Task: estimate the DFT-r2SCAN result for PtIn2Te4 in I4/m.
Answer: unit cell volume 468.9 Å³ and number of atoms in the cell 14

Q: What does DFT-PBEsol give for orthorhombic La2Al3Sn in No. 25?
A: The unit cell volume is 151.3 Å³, the number of atoms in the cell is 6 and the volume per atom is 25.21 Å³.

Task: estimate the PET-OMat-S (machine-learned potential) result for orthorhombic NbWSi in No. 62.
Answer: unit cell volume 189.5 Å³, number of atoms in the cell 12 and volume per atom 15.79 Å³

Task: estimate the r2SCAN+rVV10 result for orthorhombic K3SbS4.
Answer: unit cell volume 908.5 Å³ and number of atoms in the cell 32

Q: What does r2SCAN+rVV10 give for Rb2Sn2O3 in I213?
A: The unit cell volume is 630.0 Å³, the number of atoms in the cell is 28 and the volume per atom is 22.50 Å³.

Q: What does SevenNet-0 (machine-learned potential) give for BaBF5 in Pmn21?
A: The unit cell volume (14 atoms) is 201.0 Å³.

Q: What does DFT-PBE give for Hf3As2S3 in P-62m?
A: The unit cell volume is 165.3 Å³, the number of formula units Z is 1 and the volume per atom is 20.66 Å³.

Q: What does DFT-r2SCAN give for cubic Hf3ZrN4 in No. 221?
A: The unit cell volume is 93.60 Å³ and the number of formula units Z is 1.

Q: What does DFT-PBEsol give for monoclinic HfSc5Ru8In2 in No. 10?
A: The unit cell volume is 256.2 Å³, the number of formula units Z is 1 and the volume per atom is 16.01 Å³.

Task: estimate the r2SCAN+rVV10 result for scheelite LuNbO4 in I41/a.
Answer: unit cell volume 281.8 Å³ and number of atoms in the cell 24

Task: estimate the DFT-PBEsol result for orthorhombic KPbF2Br in No. 63.
Answer: unit cell volume (20 atoms) 443.5 Å³

Q: What does DFT (LDA) give for rhombohedral SnGeTe2 in No. 160?
A: The unit cell volume (hexagonal axes) is 331.0 Å³ and the number of formula units Z is 3.

Task: estimate the DFT-PBE result for layered perovskite Sr2VO4.
Answer: unit cell volume (Z = 2) 188.2 Å³

Task: estimate the DFT-PBEsol result for rhombohedral GeSn4S5 in No. 166.
Answer: unit cell volume (hexagonal axes) 681.1 Å³ and number of formula units Z 3

Q: What does DFT-r2SCAN give for hexagonal Zr2CS in No. 187?
A: The unit cell volume (Z = 2) is 124.1 Å³ and the volume per atom is 15.51 Å³.

Q: What does MACE-MPA-0 (machine-learned potential) give for NbAlN2 in P-3m1?
A: The unit cell volume is 77.52 Å³, the number of formula units Z is 2 and the volume per atom is 9.690 Å³.

Q: What does r2SCAN+rVV10 give for hexagonal W3S2Se4 in No. 187?
A: The unit cell volume is 183.9 Å³, the number of atoms in the cell is 9 and the volume per atom is 20.43 Å³.

Q: What does EAM (force field) give for cubic TiW in No. 221?
A: The unit cell volume is 33.14 Å³ and the number of formula units Z is 1.

Task: estimate the optB88-vdW result for PbHg4SeTe4 in Imm2.
Answer: unit cell volume 724.9 Å³ and number of atoms in the cell 20

Q: What does GFN1-xTB (tight binding) give for monoclinic MoSSe in No. 8 (remark: doubtful: it relaxed to a cell whose proportions differ from the given one's by over 8%)?
A: The unit cell volume (Z = 4) is 226.2 Å³ and the volume per atom is 18.85 Å³.

Q: What does r2SCAN+rVV10 give for rhombohedral SnGeO3 in No. 148?
A: The unit cell volume (hexagonal axes) is 455.6 Å³ and the number of atoms in the cell is 30.

Task: estimate the r2SCAN+U result for monoclinic Ba3YMo2O9 in No. 8.
Answer: unit cell volume (Z = 2) 433.8 Å³

Q: What does DFT-PBEsol give for RuCo4Al5 in P4/mmm?
A: The unit cell volume (Z = 1) is 116.8 Å³.

Q: What does DFT-r2SCAN give for tetragonal MgAlFe2Ni4C2 in No. 139?
A: The unit cell volume (Z = 2) is 209.3 Å³ and the volume per atom is 10.47 Å³.